Computed values

crystal	symmetry	theory	result
V2O5P	P-1	r²SCAN+rVV10	unit cell volume (Z = 2) 159.8 Å³
SnZrCaPbO6	F-43m	DFT-PBEsol	unit cell volume (Z = 4) 544.7 Å³
RhMo2C	P63/mmc	DFT-r2SCAN	unit cell volume 103.5 Å³; number of atoms in the cell 8
Ba3SiO	P63/m	DFT-r2SCAN	unit cell volume (10 atoms) 308.8 Å³; volume per atom 30.88 Å³
MnK2I6	P21/c	DFT-r2SCAN	unit cell volume 705.2 Å³; number of formula units Z 2
PaLaRb2Se4	P2/m	r²SCAN+rVV10	unit cell volume 259.0 Å³; number of atoms in the cell 8; volume per atom 32.38 Å³
HfCs2S3	P21/m	DFT-PBEsol	unit cell volume 342.0 Å³; number of formula units Z 2
PbNi2Sc	Fm-3m	DFT-PBEsol	unit cell volume 246.3 Å³; number of formula units Z 4; volume per atom 15.40 Å³
Nb2Si3C5	R3m	MACE-MPA-0 (machine-learned potential)	unit cell volume (hexagonal axes) 358.5 Å³; number of formula units Z 3
YF3 (yttrium trifluoride)	R-3c	r²SCAN+rVV10	unit cell volume (hexagonal axes) 284.9 Å³; number of formula units Z 6
GaZn2AgTe4	I-42m	DFT-r2SCAN	unit cell volume 473.3 Å³; number of atoms in the cell 16; volume per atom 29.58 Å³
La8P4Se2S	C2/m	DFT-r2SCAN	unit cell volume 877.9 Å³; number of atoms in the cell 30; volume per atom 29.26 Å³